Simulation summary

Q: What does r²SCAN give for tetragonal YbRu$_{4}$B$_{4}$ (space group I4$_{1}$/acd, No. 142)?
A: The cell volume V is 825.8 Å³ and the number of atoms in the cell is 72.

Q: What does r²SCAN give for orthorhombic SrSiO$_{2}$(OH)$_{2}$ (space group Fdd2, No. 43)?
A: The cell volume V is 693.8 Å³ and the number of formula units Z is 8.

Q: What does r²SCAN+rVV10 give for orthorhombic BaZnSiS$_{4}$ (space group Ama2, No. 40)?
A: The cell volume V (Z = 4) is 689.6 Å³.

Q: What does MACE-MPA-0 (machine-learned potential) give for cubic MgMnIrPt (space group F$\bar{4}$3m, No. 216) (remark: not the ground state)?
A: The cell volume V is 237.0 Å³ and the number of atoms in the cell is 16.

Task: estimate the r²SCAN result for Mn6CoRu (space group Cmmm).
Answer: cell volume V (Z = 2) 215.4 Å³ and volume per atom 13.46 Å³

Task: estimate the r²SCAN result for orthorhombic ordered Si$_{0.5}$Ge$_{0.5}$ (space group Imm2, No. 44).
Answer: cell volume V 256.9 Å³ and number of atoms in the cell 12

Q: What does r²SCAN give for monoclinic CaZn$_{4}$O$_{5}$ (space group C2/m, No. 12)?
A: The cell volume V (Z = 2) is 209.6 Å³.

Q: What does MACE-MPA-0 (machine-learned potential) give for wurtzite GaAs (space group P6$_{3}$mc, No. 186)?
A: The cell volume V is 94.81 Å³ and the number of formula units Z is 2.

Task: estimate the PET-OMat-S (machine-learned potential) result for monoclinic ordered Sn$_{0.2}$Ge$_{0.8}$S$_{0.2}$Te$_{0.7}$Se$_{0.1}$ (space group Pm, No. 6).
Answer: cell volume V (20 atoms) 549.6 Å³ and volume per atom 27.48 Å³

Task: estimate the GGA-PBEsol result for rhombohedral AlBN$_{2}$ (space group R3m, No. 160).
Answer: cell volume V (hexagonal axes, 12 atoms) 98.36 Å³

Task: estimate the PET-OMat-S (machine-learned potential) result for tetragonal HfWO$_{4}$ (space group P4/nmm, No. 129).
Answer: cell volume V (12 atoms) 129.7 Å³

Task: estimate the r²SCAN result for monoclinic Zn$_{2}$Bi$_{2}$O$_{7}$ (space group C2/m, No. 12).
Answer: cell volume V (Z = 2) 320.6 Å³

Task: estimate the HSE result for tetragonal Sr$_{2}$NiO$_{3}$I (space group P4/nmm, No. 129).
Answer: cell volume V (Z = 2) 261.9 Å³

Q: What does SevenNet-0 (machine-learned potential) give for half-Heusler MnPtSb?
A: The cell volume V (Z = 4) is 242.3 Å³.

Task: estimate the HSE12 result for tetragonal La$_{4}$CoBi$_{2}$ (space group I4/mmm, No. 139).
Answer: cell volume V (Z = 2) 446.0 Å³

Q: What does r²SCAN give for cubic CrIr$_{3}$ (space group Pm$\bar{3}$m, No. 221)?
A: The cell volume V (4 atoms) is 55.41 Å³ and the volume per atom is 13.85 Å³.

Task: estimate the GGA-PBEsol result for rhombohedral MgZnO$_{2}$ (space group R3m, No. 160).
Answer: cell volume V (hexagonal axes) 142.3 Å³, number of formula units Z 3 and volume per atom 11.86 Å³

Task: estimate the r²SCAN result for orthorhombic LiAl$_{2}$Ti$_{2}$NbO$_{10}$ (space group Amm2, No. 38).
Answer: cell volume V 352.6 Å³ and number of formula units Z 2

Task: estimate the r²SCAN+rVV10 result for orthorhombic Li$_{3}$Au$_{2}$I$_{5}$ (space group C222$_{1}$, No. 20).
Answer: cell volume V (40 atoms) 1312 Å³

Task: estimate the GGA-PBEsol result for orthorhombic Fr$_{2}$K$_{6}$Te$_{3}$Se (space group Fmm2, No. 42).
Answer: cell volume V 2227 Å³ and number of formula units Z 4

Q: What does r²SCAN+D4 give for tetragonal WOCl$_{4}$ (space group I4, No. 79)?
A: The cell volume V (12 atoms) is 285.7 Å³.

Task: estimate the r²SCAN result for BaRhZnGa2 (space group P4/mmm).
Answer: cell volume V 113.2 Å³ and number of atoms in the cell 5

Q: What does r²SCAN give for M-GdNbO$_{4}$?
A: The cell volume V is 304.8 Å³, the number of formula units Z is 4 and the volume per atom is 12.70 Å³.

Q: What does GGA-PBEsol give for orthorhombic SnSi$_{2}$ (space group Pmna, No. 53)?
A: The cell volume V (Z = 4) is 286.8 Å³.